triclinic MoO5V2 in P-1, #2
functional: r2SCAN+U
cell volume V: 174.9 Å³
number of atoms in the cell: 16
volume per atom: 10.93 Å³

tetragonal MgS2Zn in I-42d, #122
functional: r2SCAN+rVV10
volume of the conventional unit cell: 334.2 Å³
number of formula units Z: 4

fcc iridium
functional: LDA
cell volume V (4 atoms): 55.34 Å³

ZnGeN2 in R3m
functional: SevenNet-l3i5 (machine-learned potential)
unit-cell volume (hexagonal axes): 143.0 Å³
number of atoms in the cell: 12
volume per atom: 11.92 Å³

tetragonal CuNi5Sb2 in I4/mmm, #139
functional: r2SCAN
unit cell volume: 205.6 Å³
number of atoms in the cell: 16
volume per atom: 12.85 Å³

cubic AuCl6Cs2Y in Fm-3m, #225
functional: SevenNet-0 (machine-learned potential)
volume of the unit cell (40 atoms): 1283 Å³
volume per atom: 32.08 Å³

monoclinic CoGe2Ni3Si2 in Pm, #6
functional: PET-OMat-S (machine-learned potential)
cell volume V: 102.3 Å³
number of atoms in the cell: 8

orthorhombic GeHg2O4 in Fddd, #70
functional: PBEsol
unit cell volume: 824.5 Å³
number of atoms in the cell: 56

trigonal HInSnSr in P3m1, #156
functional: SevenNet-l3i5 (machine-learned potential)
cell volume: 103.0 Å³
number of formula units Z: 1

ScAlAs2 in P3m1
functional: PET-MAD-S 1.6 (machine-learned potential)
unit cell volume (4 atoms): 102.7 Å³

monoclinic BaCaSb4 in Pm, #6
functional: r2SCAN+rVV10
volume of the unit cell: 193.0 Å³
number of formula units Z: 1
volume per atom: 32.17 Å³

orthorhombic LaNRu2Sb in Cmcm, #63
functional: r2SCAN
unit cell volume: 360.6 Å³
number of formula units Z: 4

trigonal C3Mo2Nb4 in P3m1, #156
functional: PBEsol
unit cell volume: 119.5 Å³
number of formula units Z: 1

8H-SiC in P63mc
functional: Tersoff (force field)
unit cell volume (16 atoms): 165.7 Å³

orthorhombic Pd3Pt3ScY5 in Imm2, #44
functional: PBEsol
volume of the conventional unit cell (24 atoms): 482.0 Å³

Tl2Cu3O4 in Cmmm
functional: r2SCAN+rVV10
unit-cell volume: 292.7 Å³
number of formula units Z: 2

tetragonal La2OPb in P4/nmm, #129
functional: HSE06
cell volume: 214.0 Å³
number of atoms in the cell: 8

CsCdSb in P4/nmm
functional: r2SCAN+rVV10
unit cell volume (6 atoms): 215.1 Å³
volume per atom: 35.85 Å³

tetragonal BaIn2Mg2 in I4/mmm, #139
functional: r2SCAN
unit cell volume (10 atoms): 299.0 Å³
volume per atom: 29.90 Å³

tetragonal Mo4Pd4Ti3V in I4mm, #107
functional: PBEsol
cell volume (24 atoms): 357.8 Å³
volume per atom: 14.91 Å³

SnGe2Si3N8 in Pm
functional: PBEsol
volume of the conventional unit cell: 167.5 Å³
number of formula units Z: 1

orthorhombic FePPd in Pnma, #62
functional: r2SCAN
conventional cell volume (12 atoms): 151.0 Å³

rhombohedral CsPbI3 (caesium lead triiodide) in R-3c, #167
functional: PBEsol
volume of the conventional unit cell (hexagonal axes): 1417 Å³
number of atoms in the cell: 30

tetragonal BiCeTe in P4/nmm, #129
functional: MACE-MPA-0 (machine-learned potential)
unit cell volume (Z = 2): 190.1 Å³